Computed values

crystal  space group  functional  unit cell volume [Å³]  number of formula units Z  volume per atom [Å³]
Zn2Sc2S2Se3  P-3m1  HSE06+D3(BJ)  201.9  1  22.43